Simulation summary

Compound	Symmetry	Functional	Result
CdFeF4	I41/amd	r²SCAN	volume of the unit cell (24 atoms) 284.9 Å³; volume per atom 11.87 Å³
orthorhombic V₂H	Ibam, No. 72	r²SCAN	volume of the unit cell (Z = 4) 115.7 Å³
orthorhombic Si₂CGe	Pmn2₁, No. 31	GGA-PBE	volume of the unit cell (8 atoms) 120.2 Å³
monoclinic Mo₂CoPtSi₈	P2/m, No. 10	GGA-PBE	volume of the unit cell (12 atoms) 182.6 Å³; volume per atom 15.22 Å³